According to PET-OMat-S (machine-learned potential), PbSi4C (space group Imm2) (-3.6% uniaxial strain along [010]) has a lowest optical-branch frequency at the BZ center (negative for an imaginary mode) of 73.24 1/cm.
According to DFT (r2SCAN), cubic CuMg₂Ni (space group Fm3̄m) has a dip position in the reflection spectrum of 670 nm and a reflectance R(λ_dip) of 57 %.
According to DFT (r2SCAN), cubic B₃N₆NaSr₄ (space group Im3̄m) has an energy separation between the two highest valence bands of 0.00 eV.
At the DFT (r2SCAN) level, monoclinic Al₂Pd₄Ti₃ (space group C2/m) shows a Fermi-level DOS projected onto Ti 3d orbitals (per eV per Ti atom) of 0.88, a Fermi-level DOS projected onto Pd 4d orbitals (per eV per Pd atom) of 0.27 and a Fermi-level DOS projected onto Al 3p orbitals (per eV per Al atom) of 0.33.
At the hybrid DFT (HSE06) level, orthorhombic Au₆Ga₃Nb₂Ta (space group Cmmm) shows a mean density of states in a window of roughly ±0.4 eV centred on EF of 0.388 states/eV per atom, a maximum phonon frequency at Γ (simulation cell) of 202.2 1/cm and an enthalpy of mixing ΔH_mix from the P4/mmm end members NbAu₂Ga and TaAu₂Ga of -1.272 meV/atom.
At the DFT (r2SCAN) level, orthorhombic Ba₄CaMg₃ (space group Pmmm) shows an ε2^inter(3 eV) of 6.8 and an ε2^inter(5 eV) of 1.8.
According to hybrid DFT (HSE06), Co replacing Ga in chalcopyrite silver gallium disulfide (space group I4̄2d) has a zero-phonon line (ZPL) for electron capture at q = 0 of 1.98 eV, a structural relaxation energy after a defect of charge 0 captures an electron of 0.23 eV, an average phonon energy for electron capture in charge state 0 of 40 meV, a lower bound on the Huang–Rhys factor S for electron capture in charge state 0 of 5.7, a classical energy barrier to non-radiative electron capture by the defect in charge state 0 of 3.39 eV and an emission peak energy for radiative electron capture in charge state 0 of 1.75 eV.
According to DFT (r2SCAN), ScNiGa2 (space group Cmcm) has a phonon cut-off frequency ν_max of 279 1/cm, a first moment of the normalized phonon density of states of 178 1/cm, a Debye temperature from the first moment of the phonon density of states of 342 K, a max. phononic bandgap width of 0 1/cm, an E_ZPE of 33.1 meV/atom and a constant-volume specific heat (Cv, 298 K) of 0.384 J/g·K.
At the DFT (r2SCAN) level, trigonal F₆HgK₂ (space group P3̄m1) shows a me* in the ab plane of 2.8 m_0.
According to HSE06 + SOC, an InGaAs (43.75% In)/In₀.₄₃₇₅Al₀.₄₃₇₅Ga₀.₁₂₅As heterostructure, strained to InP (001) has a CBO (second layer − the first layer) of 0.429 eV, a VBO (first layer − the second layer) of 0.236 eV, a calculated band gap Eg of the first layer of 0.627 eV and a calculated band gap Eg of the second layer of 1.29 eV.
At the DFT (r2SCAN) level, cubic CuInNbNi (space group F4̄3m) shows a V/N of 14.9 A^3/atom.
At the DFT (r2SCAN) level, Feᵢ migration in rock-salt magnesium monoxide (q = 0, unpaired electrons: 2) shows a migration barrier in all three dimensions of 0.09 eV.
According to DFT (r2SCAN), monoclinic CrNa₂Se₆Zr₂ (space group C2/m) has a maximum sphere-projected spin moment of 3.41 Bohr magnetons.
At the DFT (r2SCAN) level, tetragonal BaHf₅Sn₃ (space group P4/mmm) shows a density of 10.05 g/cc, a ΔE vs. competing phases of 151 meV/atom, a cohesion energy of 5.15 eV/atom and a total density of states (TDOS) at EF of 1.13 per eV per atom.
At the DFT (r2SCAN) level, hexagonal AsGe₂Ni₆ (space group P6̄2m) shows a per-atom electron population of the occupied Ni(3d) states of 8.9, an occupied Ni 3d band center relative to the Fermi level of -2.37 eV, a per-atom electron population of the occupied Ge(4s) states of 1.5, an occupied Ge 4s band center relative to the Fermi level of -10.11 eV, a per-atom electron population of the occupied Ge(4p) states of 3.1 and an occupied Ge 4p band center relative to the Fermi level of -4.69 eV.
At the r²SCAN + SOC level, tetragonal FeNb₃Ta₄ (space group P4/mmm) shows a MAE density of 1.48 MJ/m³, a MAE of 1.3 meV per magnetic atom and a total spin magnetisation (μ₀M_spin) of 0.08 T.
According to r²SCAN with HSE06 band edges, a vacancy on the O sublattice in monoclinic bismuth(III) selenite (Bi₂(SeO₃)₃) (space group P2₁/c) (4e Wyckoff site, (x, y, z) = (0.06, 0.05, 0.43)) (remark: further charges may be stable) has a zero-phonon line (ZPL) for electron capture at q = +1 of 2.60 eV, a structural relaxation energy after a defect of charge +1 captures an electron of 1.12 eV, an average phonon energy for electron capture in charge state +1 of 55 meV, a classical energy barrier to non-radiative electron capture by the defect in charge state +1 of 0.49 eV, an emission peak energy for radiative electron capture in charge state +1 of 1.48 eV and a luminescence band width at room temperature for capture of an electron by the defect with charge +1 of 0.66 eV.
According to DFT (r2SCAN), tetragonal CNiPtY₂ (space group P4/mmm) has an ε2^inter(3 eV) of 8.9 and an ε2^inter(5 eV) of 7.4.
According to DFT (r2SCAN), tetragonal CCoY (space group P4₂/mmc) has a d ln M/d ln V of 1.25 and an inverse volume compressibility of 134 GPa.
At the DFT (r2SCAN) level, tetragonal InTaZn₂ (space group P4/mmm) shows an average imaginary part of the interband relative permittivity (800–2500 nm) of 12.
According to DFT (r2SCAN), Ag2Au3Zn2 (space group C2/m) has a ρλ along the worst axis of 12.4 ×10⁻¹⁶ Ω m².
According to DFT (r2SCAN), a (111̄)-oriented monoclinic As₃Be₂Ge₂P surface (space group C2) (GeAs termination above BeAs and, on the other side, As termination above BeGe) has an average surface formation energy of 0.96 J m-2, a lowest empty surface level below the bottom of the conduction band of 0.52 eV and an isotropic part of the mean tensile surface stress of 0.6 N/m.
According to DFT (r2SCAN), cubic Ru₂ScSi (space group Fm3̄m) has a small-sphere absorption in water over the 400–700 nm range of 11 μm²/μm³ and a small-sphere absorption in water over the 700–1350 nm range of 10 μm²/μm³.
At the r²SCAN+rVV10 level, triclinic C₂₀H₂₆MnN₄O₁₂S₂ (space group P1̄) shows an energy above the convex hull of 169 meV/atom, a cohesion energy of 4.78 eV/atom and a density of 1.80 g/cc.
At the hybrid DFT (HSE06) level, La6WO12 (space group R-3) shows a lattice parameter along the a axis of 10.28 Å, a unit-cell edge length c of 9.915 Å, a density of 6.639 g/cc and a ⟨dNN⟩ of 2.183 Å.
At the r²SCAN+rVV10 level, amorphous Si51Ca31P18 oxide (remark: a learned potential made the glass) shows an average Z*(Ca) of 2.37 e, an average Z*(O) of -1.66 e, an average Z*(P) of 3.31 e and an average Z*(Si) of 3.18 e.
According to DFT (r2SCAN), Na2MnNpSe4 (space group P2/m) has a per-atom electron population of the occupied Mn(3d) states of 5.3, an occupied Mn 3d band centre relative to the VBM of -2.89 eV, a per-atom electron population of the occupied Np(6d) states of 2.3, a per-atom electron population of the occupied Np(5f) states of 4.0, an occupied Np 5f band centre relative to the VBM of -1.20 eV and a per-atom electron population of the occupied Se(4p) states of 4.8.
At the hybrid DFT (HSE06) level, Si replacing Ga adjacent to Te replacing P in zinc-blende gallium monophosphide (space group F4̄3m) shows a charge-state transition level (2+/0) referenced to the VBM of 1.48 eV and a charge-state transition level (2+/0) under the CBM of 0.76 eV.
At the DFT (r2SCAN) level, RbCuZrS3 (space group Cmcm) shows a principal EFG component Vzz at the Rb site of 3.94 ×10²¹ V/m², an EFG asymmetry parameter η at the Rb site of 0.71, a size of the Rb NMR quadrupolar coupling CQ of 12.7 MHz, a highest pure quadrupole resonance frequency of rubidium of 6.87 MHz, a principal EFG component Vzz at the Cu site of 0.78 ×10²¹ V/m² and an EFG asymmetry parameter η at the Cu site of 0.43.
At the hybrid DFT (HSE06) level, orthorhombic Eu₂O₇SbV (space group Ima2) shows a calculated energy band gap of 0.18 eV.
According to r²SCAN+rVV10, In2S3 (space group P63mc) has a magnetic moment of 0.00 Bohr magnetons per atom.
At the r²SCAN+U level, rhombohedral Bi₂MnO₆Ti (space group R3) (remark: without LO-TO splitting) shows a top zone-centre optical mode of 665 1/cm.